CrVO4 (C2/m) / r²SCAN+U / magnetic moment 0.0 μB per atom
CeNi2 (I4/mmm, No. 139) / GGA-PBE / magnetic moment 0.0 μB per atom
NaIn2 (Fd-3m, No. 227) / r²SCAN / magnetic moment 0.0 μB per atom
lithium tetrachlorozincate (I-42m, No. 121) / r²SCAN / magnetic moment 0.0 μB per atom